First-principles data

Ba4SbBr5 (C2/m); HSE06; unit-cell volume: 821.3 Å³; number of formula units Z: 2
Pb2TiTaO6 (lead titanium tantalum oxide) (P4/mmm); PBEsol; unit-cell volume (Z = 1): 127.1 Å³
AlGaNP (Pmc2_1); PET-OMAD-S (machine-learned potential); unit-cell volume (Z = 2): 120.2 Å³; volume per atom: 15.03 Å³
Mg2Pt5P2 (magnesium platinum phosphide) (P4/mmm); MS-B86bl; unit-cell volume (Z = 1): 137.3 Å³
Hg4CdS4Te (I-4m2); PBEsol; unit-cell volume: 538.0 Å³; number of atoms in the cell: 20
ZrTi3O8 (zirconium titanium oxide) (P2/c); HSEsol; unit-cell volume: 243.6 Å³; number of formula units Z: 2
tellurium dioxide (TeO2) (Aea2); r2SCAN+D3(BJ); unit-cell volume: 168.7 Å³; number of formula units Z: 4
Sb2Sr2CaFe2O8 (I4/mmm); PBE+D3(BJ); unit-cell volume: 414.3 Å³; number of formula units Z: 2